Computed values

We ran HSE on MgNiGeO4 in Imma and found that its cell volume (Z = 4) is 288.1 Å³.

When Pd2CsCl5 in #62 is calculated with r2SCAN+rVV10, the conventional cell volume (Z = 4) is 851.5 Å³.

When MgTe in F-43m is calculated with CHGNet 0.3.0 (machine-learned potential), the unit cell volume (8 atoms) is 275.5 Å³ and the volume per atom is 34.44 Å³.

We ran r2SCAN+D4 on SbPO2F4 in #2 and found that its cell volume (16 atoms) is 242.9 Å³ and its volume per atom is 15.18 Å³.

When HgCdAg2As2S6 in #1 is calculated with r²SCAN, the unit cell volume (12 atoms) is 271.4 Å³.

We ran GGA-PBE on NiV6Si in #200 and found that its unit cell volume is 103.1 Å³, its number of formula units Z is 1 and its volume per atom is 12.89 Å³.

We ran r2SCAN+D4 on CuLaBaO4 in #107 and found that its unit-cell volume (Z = 2) is 194.7 Å³ and its volume per atom is 13.91 Å³.

We ran GGA-PBEsol on TiHf3N4 in #11 and found that its unit cell volume is 174.3 Å³ and its number of formula units Z is 2.

We ran r2SCAN+rVV10 on NpY2Cs3Te6 in #12 and found that its unit cell volume is 951.1 Å³ and its number of atoms in the cell is 24.

We ran r2SCAN+rVV10 on P in C2/m and found that its conventional cell volume (16 atoms) is 413.9 Å³.

When MnTa2 in #139 is calculated with LAK, the volume of the conventional unit cell (6 atoms) is 97.27 Å³.

We ran HSE on Mg2PbZnSe4 in Pm and found that its conventional cell volume is 219.8 Å³ and its number of formula units Z is 1.

We ran r²SCAN on Zn3HgTeSe3 in #6 and found that its volume of the unit cell (8 atoms) is 205.2 Å³.

We ran SevenNet-l3i5 (machine-learned potential) on PtO2 in #225 and found that its unit cell volume is 113.9 Å³ and its number of formula units Z is 4.

When Sr2TiOsS6 in I4/m is calculated with GGA-PBE, the unit-cell volume is 415.9 Å³ and the number of atoms in the cell is 20.

When LiSrSeF in #129 is calculated with HSE, the volume of the conventional unit cell (Z = 2) is 152.9 Å³ and the volume per atom is 19.11 Å³.

We ran SCAN on rhombohedral perovskite AlLaO3 and found that its volume of the conventional unit cell (hexagonal axes, 30 atoms) is 325.2 Å³ and its volume per atom is 10.84 Å³.

When rock-salt InN is calculated with MACE-MPA-0 (machine-learned potential), the conventional cell volume (8 atoms) is 103.5 Å³.

When Fe6MnGe6 in #191 is calculated with MACE-MPA-0 (machine-learned potential), the volume of the unit cell is 175.2 Å³ and the number of atoms in the cell is 13.

We ran GGA-PBEsol on vacancy-ordered double perovskite WCs2Cl6 and found that its volume of the unit cell is 1037 Å³, its number of atoms in the cell is 36 and its volume per atom is 28.81 Å³.

We ran r2SCAN+D3(BJ) on GaAcCaO4 in #107 and found that its volume of the conventional unit cell is 184.7 Å³ and its number of formula units Z is 2.

When Sc6SbSe5 in C2/m is calculated with GGA-PBEsol, the unit cell volume (24 atoms) is 491.9 Å³.

We ran r2SCAN+D3(BJ) on In8Te2Se3S3 in #8 and found that its unit cell volume (32 atoms) is 961.8 Å³.

We ran r²SCAN on Be3BaO4 in #190 and found that its unit-cell volume (16 atoms) is 172.6 Å³.